DFT results

hybrid DFT (HSE06) gives Pd3Au2AgPb2 (Amm2) a calculated energy band gap of 0.00 eV.

DFT (r2SCAN) predicts that SrPtZn2 (R-3m) has an average QTAIM atomic volume of Sr of 20.8 Å³, an average QTAIM atomic volume of Pt of 30.8 Å³ and an average QTAIM atomic volume of Zn of 18.1 Å³.

DFT (r2SCAN) predicts that RbCaFe4As4 (P4/mmm) has a plasma frequency of 1.00 eV, an rms band velocity at the Fermi level of 1.13 ×10⁵ m/s, a figure of merit ρ0λ of 62.6 ×10⁻¹⁶ Ω m², a plasma frequency along the direction where it is lowest of 0.21 eV, a maximum plasma energy ħω_p of 1.22 eV and a best-axis ρλ of 42.9 ×10⁻¹⁶ Ω m².

DFT (r2SCAN) predicts that Zr2CoZn3 (R-3m) has a bare Drude plasma energy of 3.84 eV, a minimum principal-axis bare plasma energy ħω_p,min of 3.60 eV, a lowest plasmon excitation energy of 15.10 eV, a Q_LSP (−ε′/ε″) at 633 nm of 0.31, a solar absorptance of an opaque sample of 41 % and a T_lum (film thickness 10 nm) of 27 %.

r2SCAN+rVV10 gives Sn5Sb4As (I4/mmm) an average QTAIM atomic volume of Sn of 24.7 Å³, an average QTAIM atomic volume of Sb of 30.9 Å³ and an average QTAIM atomic volume of As of 27.9 Å³.

DFT (r2SCAN) predicts that Hf3NbPd2 (P4/mmm) has a N_5d(EF) of Hf in states/(eV·Hf atom) of 1.00, a N_4d(EF) of Nb in states/(eV·Nb atom) of 1.38 and a N_4d(EF) of Pd in states/(eV·Pd atom) of 0.34.

DFT (r2SCAN) predicts that Ca2Pt3Ga4Ge (P-4m2) has a Ge 4s PDOS per atom integrated over occupied states of 1.4, an occupied Ge 4s band center relative to the Fermi level of -8.60 eV, a Ge 4p PDOS per atom integrated over occupied states of 2.9 and an occupied Ge 4p band center relative to the Fermi level of -3.90 eV.

r2SCAN+U gives CoPO4 (C222_1) an E above hull of 67 meV per atom and a density of 2.96 g/cm3.

hybrid DFT (HSE06) gives Ag4S3O3 (P1) a calculated lowest direct band-gap energy E_dir of 1.042 eV.

DFT (r2SCAN) predicts that the (100) surface of TiCuGe2 (P4/nmm) (ending in TiCuGe2 over TiCuGe2) has a surface energy of 1.74 J/m^2.

DFT (r2SCAN) gives GaCu2Ag (P4/mmm) a c44 of 79.88 GPa.

DFT (r2SCAN) predicts that Mg4ZnCdS6 (C2/m) (pressure: 15 GPa) has a cell parameter a of 18.32 Å, a lattice parameter b of 3.533 Å, a c lattice constant of 6.132 Å, a density of 4.149 g/cm3, an avg. NN distance rNN of 2.482 Å and a shortest Zn–X distance (X in the first shell) of 2.469 Å.

HLE16 gives Lu2Ge2O7 (C2/m) a conduction-band effective mass of 0.58 mₑ.

DFT (r2SCAN) gives NdAuPb (P6_3/mmc) a density of 11.5 g/cm3.

r2SCAN+rVV10 gives a neutral missing Mg atom in Bi2MgTe4 (R-3m) (Mg-rich growth conditions) a formation energy E_f of 2.74 eV.

hybrid DFT (HSE06) gives rock-salt YN (Fm-3m) a total magnetic moment per atom of 0.00 Bohr magnetons per atom.

DFT (r2SCAN) predicts that NbIrGa (P-62m) has a bulk modulus B of 228 GPa.

hybrid DFT (HSE06) gives Rb2SnCd2Te4 (C2/m) (remark: doubtful) a hole eff. mass (directional harmonic avg.) of 0.680 mₑ.

Experiment gives AgBr (Fm-3m) a longitudinal speed of sound of 3.06 km/s (low temperature, LA phonon velocity near zone centre) and a Debye temperature of 144 K (298 K, calorimetric, room temperature fit). DFT-LDA gives rock-salt AgBr (Fm-3m) an isotropic aggregate VP of 3.354 km s⁻¹, a polycrystalline transverse sound velocity of 1.323 km s⁻¹ and a θD from elastic constants of 159.7 K.

r2SCAN + SOC gives TaSe3 (P21/m) (remark: The undoped crystal's own electrons and holes change the coefficient by 10 μV/K or more up to 10²⁰ per cm³ at 300 K, up to 10²¹ at 600 K and up to 10²¹ at 900 K, and the second set's often at heavier doping and lower temperature too. Those values hang on the overlap, and on giving electrons and holes the same relaxation time. r2SCAN can close a real gap. HSE06 gives these bands no gap) a relaxation-time-normalized conductivity at room temperature (undoped, third-highest principal value) of 6.0 ×10¹⁸ per Ω m s, a relaxation-time-normalized conductivity at 600 K (undoped, third-highest principal value) of 8.1 ×10¹⁸ per Ω m s and a relaxation-time-normalized conductivity at 900 K (undoped, third-highest principal value) of 9.3 ×10¹⁸ per Ω m s.

HISS gives a neutral Cl antisite on the N site in Sr2N2Cl (C2/c) (simulation box of 30 atoms) a D(E) averaged from about 0.4 eV below to about 0.4 eV above EF of 0.111 states/eV per atom.

PET-OMat-S (machine-learned potential) gives PbSn3Te4 (Cmmm) (remark: without LO-TO splitting) a maximum zone-center phonon frequency (no LO-TO splitting) of 112 cm^-1.

DFT (r2SCAN) gives Y5Sn4 (P63/mcm) a N_4d(EF) of Y in states/(eV·Y atom) of 0.68, a N_5s(EF) of Sn in states/(eV·Sn atom) of 0.012 and a N_5p(EF) of Sn in states/(eV·Sn atom) of 0.32.

DFT (r2SCAN) gives V5Mn4Pd (P4/mmm) a first-neighbor distance r(V–Mn) of 2.57 Å and a first-neighbor distance r(V–Pd) of 2.72 Å.

DFT (r2SCAN) gives YMgPt2 (P4/mmm) an electronic density of states at the Fermi level N(EF) of 0.37 per eV per atom.

DFT (r2SCAN) gives Sr4Rh2Zn3 (C2/m) a resistivity–mean free path product along the worst axis of 34.2 ×10⁻¹⁶ Ω m².

DFT (r2SCAN) gives Ta3PtN (P2_1/m) a calculated energy band gap of 0.00 eV.

DFT (PBEsol) predicts that the (11-20) surface of CaBi2O6 (P-31m) (8.3 Å film) has a surface energy of 1.07 J/m^2.

DFT (r2SCAN) predicts that Rb4Cu3HgF12 (Im-3m) has a Cu spin moment magnitude (with SOC) of 0.76 Bohr magnetons and a total spin magnetic moment with spin-orbit coupling of 2.99 μB per formula unit.

HSE06 + SOC predicts that electrons in the conduction band of Cs2CeCl6 (P-3m1) (remark: The electrons are so heavy that they may hop rather than move in bands, which the calculation assumes) has a Seebeck coefficient (1e+18 cm⁻³ doping, 600 K) of -863 μV K⁻¹, a Seebeck coefficient (1e+19 cm⁻³ doping, 600 K) of -664 μV K⁻¹, a Seebeck coefficient (1e+20 cm⁻³ doping, 600 K) of -466 μV K⁻¹ and a Seebeck coefficient (1e+21 cm⁻³ doping, 600 K) of -264 μV K⁻¹.

DFT (r2SCAN) gives ZrNi4Au (F-43m) a total DOS at the Fermi energy calculated with SOC of 0.48 per eV per atom.

r2SCAN+U predicts that Ba16CrV7F48 (P-1) (remark: the magnetic order is undecided) has a maximum local magnetic moment of 3.09 Bohr magnetons, a volume magnetization μ0M of 0.01 T and a magnetic energy difference ΔE = E_other − EFM (lowest-energy other order) of 0.0 meV per magnetic atom.